- LiFeSe2 [I41/amd]: PBEsol (remark: another spin order may be lower) net magnetic moment 2.57 μB/formula unit
- Th<sub>3</sub>CoSi<sub>2</sub> [Pnma, No. 62]: r2SCAN net magnetic moment 1.04 μB/formula unit
- Co2PdNi6 [C2/m]: LDA (remark: another spin order may be lower) net magnetic moment 7.46 μB/formula unit
- Ru7RhB16 [Imm2]: r2SCAN net magnetic moment 0.00 μB/formula unit
- MnPtS<sub>4</sub> [P2/m, No. 10]: r2SCAN+rVV10 (remark: another spin order may be lower) net magnetic moment 3.0 μB/formula unit
- gallium monophosphide (GaP): B3LYP net magnetic moment 0.00 μB/formula unit
- ZrFeSi [Pnma, No. 62]: r2SCAN+rVV10 net magnetic moment 2.02 μB/formula unit
- La<sub>2</sub>U<sub>3</sub>O<sub>12</sub> [P-3m1, No. 164]: r2SCAN net magnetic moment 0.00 μB/formula unit
- BaCa2Bi3 [Cmcm]: rev-vdW-DF2 net magnetic moment 0.00 μB/formula unit
- Al<sub>4</sub>Sb<sub>3</sub>As [Pmn2<sub>1</sub>, No. 31]: r2SCAN+rVV10 net magnetic moment 0.00 μB/formula unit
- Y4AsTe3 [R-3m]: r2SCAN+rVV10 net magnetic moment 0.00 μB/formula unit
- Lu5BCF [P-3m1]: r2SCAN (remark: the magnetic order is undecided) net magnetic moment 1.14 μB/formula unit
- LiV<sub>3</sub>Mn<sub>2</sub>O<sub>8</sub> [C2/m, No. 12]: PBE+U (remark: another spin order may be lower) net magnetic moment 14.0 μB/formula unit
- Sr2CuO2Cl [R-3m]: HSE06+D3 net magnetic moment 0.00 μB/formula unit
- MgHgSeS [R3m, No. 160]: r2SCAN+rVV10 net magnetic moment 0.00 μB/formula unit
- Li<sub>7</sub>NbO<sub>6</sub> [R3, No. 146]: HSE06 net magnetic moment 0.00 μB/formula unit
- Hg<sub>15</sub>Cd<sub>16</sub>MoO<sub>16</sub>Se<sub>16</sub> [P1, No. 1]: r2SCAN (remark: the magnetic order is undecided) net magnetic moment 2.90 μB/formula unit
- W<sub>3</sub>Mo<sub>3</sub>Co<sub>7</sub> [R3m, No. 160]: LAK (remark: another spin order may be lower) net magnetic moment 12.81 μB/formula unit
- Mo<sub>7</sub>Si<sub>3</sub> [P2/m, No. 10]: r2SCAN net magnetic moment 0.00 μB/formula unit
- CsNaCd<sub>2</sub>Te<sub>3</sub> [P222<sub>1</sub>, No. 17]: r2SCAN+rVV10 net magnetic moment 0.00 μB/formula unit
- PbLa31O32Se8S16 [Pmm2]: r2SCAN net magnetic moment 0.00 μB/formula unit
- Nb3ReSe8 [Cm, no. 8]: HSEsol (remark: other calculations of this phase find no net moment) net magnetic moment 1.85 μB/formula unit
- ThPaN<sub>2</sub> [R-3m, No. 166]: r2SCAN net magnetic moment 0.00 μB/formula unit
- Sr2CuCrF10 [P-1]: r2SCAN (remark: another spin order may be lower) net magnetic moment 2.62 μB/formula unit